First-principles data

MgHf in P-3m1, #164 by DFT-r2SCAN → average Bader charge of Mg 0.59 e, average Bader charge of Hf -0.59 e
Ag3Al in I4/mmm, #139 by DFT-r2SCAN → volume 16.6 Å^3/atom
InTiTe2 in R3m, #160 by r2SCAN+rVV10 → net magnetization 0.00 Bohr magnetons per atom
Sr5Ca3Mn5Ti3O24 in P1, #1 by r2SCAN+U → conduction-band effective mass 0.48 mₑ
NaAlS2 in I-42d, #122, in the AgAlS2 lattice by DFT-PBEsol → lowest zone-center optical phonon frequency (negative if imaginary) 36.05 1/cm, relative permittivity εr (electronic contribution, averaged over directions) 4.088, polarization-averaged long-wavelength refractive index 2.022, birefringence (ne − no) 0.076
Mg3Al in Pm-3m, #221 by DFT-r2SCAN → formation energy 0.01 eV per atom
Na2CdSTe in P3m1, #156 by PBEsol+D3 → volume 24.4 Å^3/atom
CuCa2GaTe4 in I-42m, #121 by M06-2X → calculated Eg^dir 4.065 eV
MgPSeS2 in C2/m, #12, Br(S), growth conditions most conducive to defect formation by r2SCAN+rVV10 with HSE06 band edges → E_f(q = +1, EF = E_VBM) -0.09 eV, E_f(q = 0, EF = E_VBM) 1.53 eV, E_f(q = -1, EF = E_VBM) 3.57 eV
CsLuCdTe3 in Cmcm, #63 by DFT-r2SCAN (remark: doubtful) → conduction-band effective mass 0.42 mₑ
magnesium pyrovanadate in C2/c, #15 by r2SCAN shifted to the HSE06 gap → direct optical absorption onset E_onset at 1 μm⁻¹ 4.85 eV, calculated absorption onset energy minus bandgap 0.12 eV, direct optical absorption onset E_onset at 10 μm⁻¹ 4.99 eV, α_dir(589 nm) 0.00 per μm, ideal PCE at 0.5 μm absorber thickness (direct transitions only) 0.0 %
Al7PAs4Sb2 in R3m by BEEF-vdW → C13 30.34 GPa, C33 128.3 GPa, C44 31.69 GPa, polycrystalline Poisson's ratio ν (Hill average) 0.251, empirical Vickers hardness estimate 5.545 GPa, longitudinal sound velocity vl (polycrystalline) 5.538 km s⁻¹
P63/mmc Sr(10-10) on I4/mcm CuAl2(110) by r2SCAN+rVV10 → ideal work of separation 1.74 J/m², shortest nearest-neighbour distance across the interface 3.02 Å, work function difference (Sr minus CuAl2) -1.75 eV
In2GeS4(1 0 0) slab in Pnma, #62, top layer S, then Ge, from the bulk band edges by DFT-HSE06 → surface electron affinity χ 4.81 eV
ordered Sr0.25Ca0.75Cu in P3m1, #156, Sc(Ca) (site 3 of 3), site fraction 1/12 by DFT-PBEsol → substitution energy 0.42 eV
Zn4PSe2I(1 0 1) slab in I-42m, #121 by DFT-r2SCAN → surface IP 5.94 eV
Ca2BiSb2 in P4/mbm, #127 by r2SCAN+rVV10 → real part of the relative permittivity at 633 nm -4.2, ε2 at 633 nm 19
TbGa2 in P6/mmm, #191 by DFT-r2SCAN → imaginary part of the interband dielectric function at 3 eV 14, imaginary part of the interband dielectric function at 5 eV 10
Pd2Pt6In in C2/m, #12 by DFT-r2SCAN → mean atoms-in-molecules (AIM) basin volume for Pd 14.8 Å³, mean atoms-in-molecules (AIM) basin volume for Pt 16.2 Å³, mean atoms-in-molecules (AIM) basin volume for In 13.1 Å³
La3Mo2O10 in P1, #1 by r2SCAN+U and HSE06 (remark: signs depend on the cell's orientation) → piezoelectric charge constant (d21) -0.3 pC/N, piezoelectric charge constant (d22) 5.1 pC/N, piezoelectric charge constant (d23) 0.5 pC/N, piezoelectric charge constant (d24) -0.9 pC/N, piezoelectric charge constant (d25) -0.1 pC/N, piezoelectric charge constant (d26) 9.8 pC/N
NaCl-type indium arsenide by DFT-HSE06 → electronic density of states near the Fermi level (within about 0.4 eV) 0.489 states/eV per atom
Sc4PdPt5 in C2/m, #12 by DFT-r2SCAN → unscreened Drude plasma frequency ħω_p 3.67 eV, unscreened plasma energy (minimum over polarisation directions) 3.04 eV, lowest plasmon frequency 11.35 eV, total solar absorptance of an opaque surface 42 %, luminous transmittance T_lum for a 10 nm thin film 23 %, width of the photon-energy range with hyperbolic dispersion 0.00 eV
In3BP3Sb in P3m1, on the lattice of Ga3BP3Sb by DFT-r2SCAN → electronic density of states near the Fermi level (within about 0.2 eV) 0.201 states/eV per atom
TaGa in Cmmm by DFT-r2SCAN → net magnetization 0.00 Bohr magnetons per atom